Calculated properties

[HSE06] cubic Nb₃Co [#223], neutral Nb on the Co site, 32-atom cell, Nb-rich growth conditions (remark: doubtful: it includes the strain energy of another functional's geometry): E_form = 0.52 eV
[MACE-MPA-0 (machine-learned potential)] trigonal Pb₄Hg₂Se₅Te [#164]: minimum optical phonon frequency ω_min at the Γ point (imaginary modes negative) = -39.86 cm-1